1. InAl5As4Sb2 in P3m1: SOGGA11-X computed bandgap 1.82 eV
2. AgMg$_{2}$InTe$_{4}$ in I$\bar{4}$2m, Al$_{\mathrm{Mg}}$: r2SCAN+rVV10 with HSE06 band edges (remark: further charges may be stable) N$_{unpaired}$ (q = +1) 0.00, N$_{unpaired}$ (q = 0) 1
3. CoRh$_{5}$Ir$_{2}$ in I4/mmm: r²SCAN first-neighbor distance r(Co–Rh) 2.66 Å, Rh–Rh nearest-neighbor distance 2.66 Å, first-neighbor distance r(Rh–Ir) 2.68 Å
4. WCrSi$_{4}$(11$\bar{2}$1) surface in P6$_{4}$22, non-spin-polarized: r²SCAN E$_{surf}$ 2.13 J m-2
5. Ca$_{2}$Ti$_{3}$O$_{8}$(31$\bar{1}$) surface in C2/m, outermost layer 2 O, subsurface Ti: r²SCAN shift of the outer O atoms toward the vacuum, relative to the slab midplane -0.01 Å
6. Y$_{3}$NbO$_{7}$ in Cmcm: HSE (remark: without LO-TO splitting) highest-frequency Γ mode without LO–TO splitting 927 cm-1
7. Pb6S5 in C2/m: r²SCAN mean atomic volume 27.8 A^3/atom
8. La2Pd4ZnAl3 in C222, Ge substituting for Al (4-fold site), 1 in 9: r²SCAN substitution energy -0.21 eV